Calculated properties

Within r2SCAN, P₃PtSr₂ (space group Fmmm) is found to have a Fermi-level density of states g(E_F) in the presence of SOC of 0.33 per eV per atom.
Within r2SCAN, Al₄CuPt₃Th₂ (space group P-4m2) is found to have a Fermi-level density of states g(E_F) in the presence of SOC of 0.65 per eV per atom.
Within r2SCAN, Cu₃Ge₄PtY₂ (space group P-4m2) is found to have a Fermi-level density of states g(E_F) in the presence of SOC of 0.31 per eV per atom.
Pt₂Rh₃Ti₄ (space group C2/m) was studied in r2SCAN, where its Fermi-level density of states g(E_F) in the presence of SOC equals 0.61 per eV per atom and its cohesive energy per atom with spin-orbit coupling (SOC) equals 5.78 eV atom⁻¹.
Within r2SCAN, Au₂Ga₅Mg₅ (space group C2/m) is found to have a Fermi-level density of states g(E_F) in the presence of SOC of 0.29 per eV per atom.
Tl2Cr3Se6 (space group C2/m) was studied in r2SCAN, where its Fermi-level density of states g(E_F) in the presence of SOC equals 0.27 per eV per atom.
Bi₅MnPr₃ (space group P6₃/mcm) was studied in r2SCAN+rVV10 (remark: 4f levels left out), where its Fermi-level density of states g(E_F) in the presence of SOC equals 0.44 per eV per atom.
CuHgInTe₃ (space group Cm) was studied in r2SCAN+rVV10, where its Fermi-level density of states g(E_F) in the presence of SOC equals 0.001 per eV per atom.
La2SnSe (space group I41/amd) was studied in r2SCAN+rVV10, where its Fermi-level density of states g(E_F) in the presence of SOC equals 0.22 per eV per atom.
Within r2SCAN, IrO₂ (space group Pa-3) is found to have a Fermi-level density of states g(E_F) in the presence of SOC of 0.60 per eV per atom and a cohesive energy per atom with spin-orbit coupling (SOC) of 4.92 eV atom⁻¹. When IrO2 (tetragonal, P42/mnm) is measured, the cohesive energy is 4.6736 eV per atom (0 K).
Within r2SCAN+rVV10, CeI₄La (space group P2/m) is found to have a Fermi-level density of states g(E_F) in the presence of SOC of 0.76 per eV per atom.
Fe₃IrP₈ (space group P2/m) was studied in r2SCAN, where its Fermi-level density of states g(E_F) in the presence of SOC equals 0.14 per eV per atom and its cohesive energy per atom with spin-orbit coupling (SOC) equals 4.42 eV atom⁻¹.
BiC₂SSc₄ (space group P-6m2) was studied in r2SCAN, where its Fermi-level density of states g(E_F) in the presence of SOC equals 0.23 per eV per atom.
Within r2SCAN, AuMn₆Rh₅ (space group Immm) is found to have a Fermi-level density of states g(E_F) in the presence of SOC of 0.47 per eV per atom.
Within r2SCAN, In₃Mg₃Sn₂ (space group Pmmm) is found to have a Fermi-level density of states g(E_F) in the presence of SOC of 0.40 per eV per atom.
HfZr2In3 (space group Cmmm) was studied in r2SCAN, where its Fermi-level density of states g(E_F) in the presence of SOC equals 0.58 per eV per atom.
Fe₃HfZn₉ (space group C2/m) was studied in r2SCAN, where its Fermi-level density of states g(E_F) in the presence of SOC equals 0.39 per eV per atom and its cohesive energy per atom with spin-orbit coupling (SOC) equals 2.58 eV atom⁻¹.
Within r2SCAN, YRh2Pt (space group R-3m) is found to have a Fermi-level density of states g(E_F) in the presence of SOC of 0.47 per eV per atom and a cohesive energy per atom with spin-orbit coupling (SOC) of 5.70 eV atom⁻¹.
Within r2SCAN, Ni₂SnTb₂ (space group Immm) is found to have a Fermi-level density of states g(E_F) in the presence of SOC of 0.63 per eV per atom.
Ti2FeCo2IrAl2 (space group P-4m2) was studied in r2SCAN, where its Fermi-level density of states g(E_F) in the presence of SOC equals 0.26 per eV per atom and its cohesive energy per atom with spin-orbit coupling (SOC) equals 5.26 eV atom⁻¹.
Within r2SCAN, Sn₄Y₅ (space group Pnma) is found to have a Fermi-level density of states g(E_F) in the presence of SOC of 0.47 per eV per atom.
Al₂CHf₄N (space group P-3m1) was studied in r2SCAN, where its Fermi-level density of states g(E_F) in the presence of SOC equals 0.37 per eV per atom and its cohesive energy per atom with spin-orbit coupling (SOC) equals 6.43 eV atom⁻¹.
Within r2SCAN+rVV10, Mn₂PuSe₆Tl₃ (space group C2/m) is found to have a Fermi-level density of states g(E_F) in the presence of SOC of 0.31 per eV per atom.
Within r2SCAN, Ba8Au3 (space group R-3) is found to have a Fermi-level density of states g(E_F) in the presence of SOC of 1.04 per eV per atom.